According to r2SCAN+rVV10, the orthorhombic Si2N2O (110)/hexagonal Ru (0001) interface (remark: this method missed its lab check) has a film ε∞,zz (z along the surface normal) of 3.20.
At the r2SCAN + spin-orbit coupling level, CoO2H (space group R-3m) shows a r²SCAN energy gap with spin-orbit interaction of 1.67 eV.
At the r²SCAN level, CuPdPtS4 (space group Imma) shows a copper 3d density of states at the Fermi energy per eV per copper atom of 0.11, a palladium 4d density of states at the Fermi energy per eV per palladium atom of 0.47, a platinum 5d density of states at the Fermi energy per eV per platinum atom of 0.080 and a sulfur 3p density of states at the Fermi energy per eV per sulfur atom of 0.22.
According to HSEsol, N substituting for C in Ni3C (space group R-3c) (1 in 8) has a DOS within ~0.4 eV of EF of 0.345 states/eV per atom.
At the PBEsol level, VMnFeGa (space group F-43m) (+2.4% uniaxial strain along [111]) shows an orbital contribution to the magnetic moment of the most magnetic element of 0.026 μ_B, an E(ε) − E(0) of 6.726 meV per atom and a uniaxial stress (tension positive) of 7.695 GPa.
According to r²SCAN, InTi2Zn (space group I4/mmm) has a 3d orbital population per Ti atom (occupied states) of 3.0, an occupied Ti 3d band center relative to the Fermi level of -1.55 eV, a 3d orbital population per Zn atom (occupied states) of 9.9, an occupied Zn 3d band center relative to the Fermi level of -7.32 eV, a 5s orbital population per In atom (occupied states) of 1.3 and an occupied In 5s band center relative to the Fermi level of -6.38 eV.
According to PBEsol, Ga2NdSb (space group P4/mmm) has a DOS within ~0.2 eV of EF of 1.587 states/eV per atom, a spin polarization near EF of 69.64 % and a largest atomic spin magnetic moment of 3.026 μ_B.
According to r2SCAN+rVV10, Mn3S6Tl (space group P-3m1) has a product of resistivity and electron mean free path along the least favourable axis of 91.5 ×10⁻¹⁶ Ω m² and a spin polarization P of the electric current of 27 %.
At the r²SCAN level, the 151Eu Mössbauer spectrum of EuYSi4N7 (space group P63mc) shows a chemical isomer shift of europium with respect to EuF3 of -14.4 mm/s, a Eu quadrupole coupling constant of 0.59 mm/s, an EFG Vzz (Eu) of 0.47 ×10²¹ V/m² and a (Vxx − Vyy)/Vzz at the Eu site of 0.00.
According to HSE06, Cl hopping between interstitial positions in bixbyite scandium sesquioxide (1- charge state) (remark: In r2SCAN a form with the displaced host atom further from the guest, or the host further rearranged, lies up to 0.6 eV below the lowest compact form; this method missed its lab check) has a 3D migration barrier of 1.81 eV.
At the r²SCAN level, Cu4Se5S (space group Pmmn) shows a mean Bader charge on copper atoms of 0.54 e, a mean Bader charge on selenium atoms of -0.29 e and a mean Bader charge on sulfur atoms of -0.71 e.
According to r²SCAN, BiO14P4Ta (space group P2_1/c) has a hull distance of 23 meV per atom, a cohesive energy of 5.55 eV atom⁻¹, a ρ of 3.99 g/cm3 and a formation energy E_f calculated with spin–orbit coupling (SOC) of -2.341 eV atom⁻¹.
At the rVV10 level, 6H-PbI2 (space group P3m1) shows a lowest zone-centre optic mode frequency (negative when imaginary) of 14.99 1/cm.
At the SevenNet-0 (machine-learned potential) level, a (100) slab of Ruddlesden-Popper distrontium titanate (9.7 Å film) shows a surface formation energy of 0.95 J m⁻².
At the r2SCAN+U level, F7Fe4O (space group Cmc2_1) shows a K/G of 3.20, a longitudinal wave velocity of 6.10 km s⁻¹, a transverse sound velocity of 2.86 km s⁻¹, a Debye velocity of 3.22 km s⁻¹, a characteristic Debye temperature Θ of 419 K and a minimal lattice thermal conductivity (k_min) of 1.3 W/mK.
According to HSE06 + spin-orbit coupling, electrons in Cs2Pt3S4 (space group Fmmm) has a S at carrier concentration 1e+18 cm⁻³ and T = 900 K of -772 uV/K, a S at carrier concentration 1e+19 cm⁻³ and T = 900 K of -574 uV/K, a S at carrier concentration 1e+20 cm⁻³ and T = 900 K of -376 uV/K and a S at carrier concentration 1e+21 cm⁻³ and T = 900 K of -177 uV/K.